[r²SCAN] layered perovskite Sr2RuO4 [I4/mmm]: Curie Weiss temperature = 319 K
[MACE-MPA-0 (machine-learned potential)] In3AsSb2 [P-3m1], P3m1 chemical order, 17% hetero-pairs (remark: doubtful: a label or description may not fit the structure that was computed): formation energy = -0.01 eV per atom
[r2SCAN+rVV10] Na3Tl3MgCl8 (sodium thallium magnesium chloride) [R-3m]: field gradient Vzz (Mg) = 0.099 ×10²¹ V/m², field gradient's asymmetry (Mg) = 0.00, quadrupole coupling size (Mg) = 0.478 MHz, highest NQR line (Mg) = 0.143 MHz
[r²SCAN] SrLaCuGaO5 [Cc]: shear modulus = 55.0 GPa, Young's modulus = 143 GPa, Poisson ratio = 0.30, density = 5.96 g/cm³, hydrostatic bulk modulus = 120 GPa, universal anisotropy index = 0.16
[r²SCAN] GdV2Al20 [Fd-3m]: nearest neighbours (V–Al) = 2.55 Å, nearest neighbours (Al–Al) = 2.68 Å, nearest neighbours (Gd–Al) = 3.12 Å
[r2SCAN+U shifted to the HSE06 gap] Nb3Mo(PO4)6 [R3]: calculated onset above band gap = 0.04 eV, onset of direct absorption at 10 per μm = 3.73 eV, direct absorption at 589 nm = 5.4 per μm, efficiency of an ideal solar cell 0.5 μm thick by direct absorption = 18.4 %
[r²SCAN] TaNb10 intermetallic [C2/m] (remark: metallic, and in good metals electrons carry most of the heat): bulk over shear modulus = 6.39, longitudinal sound speed = 4.80 km/s, transverse sound speed = 1.73 km/s, mean sound speed = 1.96 km/s, Debye temperature = 223 K, minimum lattice thermal conductivity = 0.67 W/(m K)
[PBEsol] Sc9Al3N2 (scandium aluminum nitride) [P-3m1], under 12 GPa: volume = 16.2 Å³ per atom
[ensemble Monte Carlo (on r2SCAN's valleys corrected by HSE06)] CuBS2 [I-42d]: drift velocity of electrons at 100 kV/cm = 1.48 10⁷ cm/s
[MACE-MPA-0 (machine-learned potential)] CdMgTiSe4 (cadmium magnesium titanium selenide) [I-4]: bulk modulus = 20 GPa
[PET-OMat-S (machine-learned potential)] LaYSeS [R3m] (remark: without LO-TO splitting): highest zone-center phonon = 280 cm⁻¹
[r²SCAN] Mg2Ag6Zn [P42/mnm]: mean Bader basin volume (Mg) = 6.0 Å³, mean Bader basin volume (Ag) = 20.9 Å³, mean Bader basin volume (Zn) = 15.9 Å³
[r2SCAN with HSE06 band edges] BaSiN2 [Cmce], Si vacancy, in the growth that favours it most: formation energy with Fermi level at valence band top (charge -3) = 11.05 eV, formation energy with Fermi level at valence band top (charge -4) = 13.30 eV
[LDA] sodium metagallate (110) surface [I-42d], 7.3-Å-thick slab (remark: doubtful: it includes the strain energy of another functional's geometry): surface energy = 1.26 J/m²
[r²SCAN] K3NaBe2H8 [P-3m1]: electrons per atom (filled shells, K 3p) = 6.0, band centre from the valence band top (filled shells, K 3p) = -12.39 eV, electrons per atom (filled shells, H 1s) = 1.2, band centre from the valence band top (filled shells, H 1s) = -1.43 eV
[HSE06] Cd0.979Sr0.021S [P6_3mc], statistically disordered mixed crystal: calculated band gap with spin-orbit coupling = 2.25 eV
[r²SCAN] SrBi2F8 (strontium bismuth fluoride) [C2/m] (remark: elastically unstable): density = 6.93 g/cm³
[HSE06] tausonite (strontium titanium trioxide): lattice constant a = 3.898 Å, density = 5.145 g/cm³, mean distance to the nearest neighbour = 2.110 Å, mean distance from Sr to its 12 nearest neighbours = 2.756 Å; vs measured: a = 3.905 Å (perovskite, 298 K), density 5.12 g/cm³ (293 K)
[r²SCAN] MgAg2Zn3 intermetallic [C2/m]: width of hyperbolic range = 0.00 eV, mean interband ε2 from 800 to 2500 nm = 37
[r²SCAN] La2Pd4GeSb3 [P-4m2]: density = 8.59 g/cm³
[r²SCAN] alpha-Y2Si2O7 [P-1]: elastic constant (C45) = 10.7 GPa, elastic constant (C46) = 7.0 GPa, elastic constant (C56) = -4.5 GPa
[HSE06 + spin-orbit coupling] Hg4BeSe5 [I-4], electrons: Seebeck coefficient at 900 K (doping 1e+18 per cm³) = -246 μV/K, Seebeck coefficient at 900 K (doping 1e+19 per cm³) = -133 μV/K
[r2SCAN+U] NaLiMoCl6 (sodium lithium molybdenum chloride) [P-31c]: energy above hull = 9 meV/atom, density = 2.64 g/cm³
[r²SCAN] Pd3S [Cmcm], P substituting for S, 6.25% P: lattice constant a = 7.353 Å, lattice constant b = 5.359 Å, lattice constant c = 6.401 Å, mean distance from the doped site to its 6 nearest neighbours = 2.311 Å, change in volume per atom = -0.106 %